Simulation summary

Calculations on monoclinic Ga₈Te₃Se₃S₂ in #6 with PBE+D3(BJ) yield a unit cell volume of 414.3 Å³ and a number of formula units Z of 1.

With r2SCAN meta-GGA, we obtain for LaCuTeS in P21/c a cell volume of 380.0 Å³ and a number of atoms in the cell of 16.

With r²SCAN+rVV10, we obtain for rhombohedral As₃Se₂ in #166 a conventional cell volume (hexagonal axes, Z = 3) of 336.8 Å³.

Calculations on monoclinic MnS₂O₆ in #14 with PBE+U yield a volume of the unit cell of 269.6 Å³, a number of atoms in the cell of 18 and a volume per atom of 14.98 Å³.